Calculations on magnesium zinc lanthanum nitride (MgZnLa4N4) (space group No. 65) with PET-OMAD-S (machine-learned potential) yield a unit cell volume of 369.0 Å³ and a number of atoms in the cell of 20.

With PET-OMat-S (machine-learned potential), we obtain for CsVP2S7 (space group C2) a unit-cell volume (Z = 2) of 606.9 Å³.

Calculations on cobalt ruthenium oxide (Co2RuO4) (space group No. 74) with r²SCAN yield a unit cell volume of 280.0 Å³ and a number of formula units Z of 4.

With vdW-DF3-opt2, we obtain for BeRe2O8 (space group P-3m1) a unit cell volume (Z = 1) of 153.4 Å³.

Calculations on antifluorite lithium sulfide (space group No. 225) with GGA-PBEsol yield a unit cell volume (12 atoms) of 180.8 Å³.

With PET-OMat-S (machine-learned potential), we obtain for MoMn intermetallic (space group No. 123) a unit-cell volume of 26.70 Å³ and a number of formula units Z of 1.

With r²SCAN, we obtain for Bi1 Cl1 O2 Sr1 (space group No. 63) a unit cell volume (Z = 4) of 401.0 Å³.

With r2SCAN+rVV10, we obtain for Ag3BiTe4 (space group I-42m) a volume of the conventional unit cell of 532.5 Å³ and a number of formula units Z of 2.